Computed values

Calculations on LiBa3SbO6 (R-3c) with DFT (r2SCAN) yield a S_vib(50 K) of 30 J/(mol K), a S_vib(100 K) of 94 J/(mol K), a S_vib(200 K) of 207 J/(mol K), a S_vib(298 K) of 293 J/(mol K), a S_vib(600 K) of 468 J/(mol K) and a S_vib(1000 K) of 604 J/(mol K).
Calculations on Ba3Te2O9 (P6_3/mmc) with DFT (r2SCAN) yield a S_vib(50 K) of 38 J/(mol K), a S_vib(100 K) of 111 J/(mol K), a S_vib(200 K) of 239 J/(mol K), a S_vib(298 K) of 340 J/(mol K), a S_vib(600 K) of 553 J/(mol K) and a S_vib(1000 K) of 724 J/(mol K).